First-principles data

Compound; Space group; Theory; c11 [GPa]; c12 [GPa]; c13 [GPa]; c33 [GPa]; c44 [GPa]
Al3Ga2Hg3Pd; P-62m, no. 189; HSE06; 82.93; 72.50; 62.31; 71.18; -5.08
Ag2InGaSe4; I-4; PET-OMAD-S (machine-learned potential); 44.81; 36.45; 9.42; 22.41; -0.33